Simulation summary

compound	symmetry	functional	result
Na2TlCl3	Pmc21	optB86b-vdW	unit cell volume (12 atoms) 305.6 Å³; volume per atom 25.47 Å³
hexagonal ScNiAl intermetallic	P-62m	r2SCAN	volume of the conventional unit cell 141.6 Å³; number of formula units Z 3
hexagonal barium zirconium sulfide	P6_3/mmc	PBE	volume of the unit cell 259.0 Å³; number of atoms in the cell 10
tetragonal Cu2 O4 Sc2 Te2 Y1	I4/mmm	rev-vdW-DF2	cell volume (22 atoms) 361.1 Å³
rosiaite-type lead metaantimonate	-	MACE-MPA-0 (machine-learned potential)	cell volume 137.6 Å³; number of atoms in the cell 9; volume per atom 15.29 Å³
rhombohedral zinc indium oxide (Zn3In2O6)	R3m	HSE06	conventional cell volume (hexagonal axes) 421.3 Å³; number of formula units Z 3; volume per atom 12.77 Å³
Ni2GaAs	P21/c	r2SCAN	unit-cell volume (16 atoms) 214.6 Å³
tetragonal ScOsGaAl intermetallic	P4/nmm	r2SCAN	cell volume V (8 atoms) 122.2 Å³
cubic ZrRhZn4 intermetallic	F-43m	r2SCAN	volume of the unit cell 351.6 Å³; number of atoms in the cell 24; volume per atom 14.65 Å³
monoclinic CuAuBi3 intermetallic	P2_1/m	PET-OMat-S (machine-learned potential)	unit-cell volume (10 atoms) 259.9 Å³; volume per atom 25.99 Å³
orthorhombic calcium lanthanum copper silicide (CaLaCu3Si)	Cmmm	r2SCAN	conventional cell volume 495.8 Å³; number of formula units Z 4; volume per atom 20.66 Å³
Li2CuP	Fm-3m	PBE	cell volume V (Z = 4) 202.9 Å³
La3GdY4Bi4	C2/m	SevenNet-0 (machine-learned potential)	unit cell volume (24 atoms) 744.8 Å³; volume per atom 31.04 Å³
Ag2PbBr4	I4/mmm	r2SCAN	cell volume 407.4 Å³; number of atoms in the cell 14; volume per atom 29.10 Å³
monoclinic lanthanum scandium titanium oxide (La24ScTi7O48)	Cm	r2SCAN+U	conventional cell volume (160 atoms) 2582 Å³; volume per atom 16.14 Å³
cubic ScHfCoNi intermetallic	F-43m	PBEsol	unit cell volume (Z = 4) 241.0 Å³
rhombohedral Al2 Ga2 N1 P3	R3m	PBEsol	conventional cell volume (hexagonal axes, 24 atoms) 425.0 Å³
trigonal Cd1 Mg3 Se1 Te3	P3m1	HSE06	cell volume 257.8 Å³; number of formula units Z 1; volume per atom 32.22 Å³
orthorhombic copper cadmium zirconium telluride (Cu2CdZrTe4)	Aem2	PET-MAD-S 1.6 (machine-learned potential)	unit-cell volume 968.9 Å³; number of formula units Z 4
triclinic sodium disulfate	P1	PBE	cell volume V 155.1 Å³; number of formula units Z 1
Sr3Ir	P6322	MACE-MPA-0 (machine-learned potential)	volume of the unit cell (Z = 2) 329.0 Å³
tetragonal terbium magnesium germanide (Tb2MgGe2)	P4/mbm	r2SCAN	cell volume V 224.5 Å³; number of atoms in the cell 10
triclinic rubidium sodium indium iodide (RbNaInI6)	P1	r2SCAN+rVV10	unit-cell volume (9 atoms) 360.3 Å³
trigonal NbAl5 intermetallic	P-3m1	PET-MAD-S 1.6 (machine-learned potential)	cell volume 197.1 Å³; number of formula units Z 2
hexagonal indium aluminum sulfide (InAl3S4)	P6_3mc	HSE06+D3	volume of the conventional unit cell 370.4 Å³; number of atoms in the cell 16
CrO2	I4/m	r2SCAN	volume of the unit cell (24 atoms) 277.7 Å³; volume per atom 11.57 Å³
tetragonal lanthanum zinc oxide (LaZnO2)	P4/mmm	r2SCAN	volume of the unit cell (4 atoms) 55.48 Å³
rhombohedral RhCo4 intermetallic	R-3m	PET-OMat-S (machine-learned potential)	unit cell volume (hexagonal axes, 15 atoms) 175.7 Å³
monoclinic C1 Hf1 O32 Sc7 V7	Cm	r2SCAN	volume of the conventional unit cell (Z = 2) 1094 Å³
W	Im-3m	optB86b-vdW	cell volume V 31.64 Å³; number of atoms in the cell 2
cubic CuAl intermetallic	Pm-3m	HISS	unit cell volume (Z = 1) 26.35 Å³
tetragonal sodium aluminum hydride (Na2AlH5)	P4/mmm	PBEsol+D3(BJ)	conventional cell volume 90.10 Å³; number of atoms in the cell 8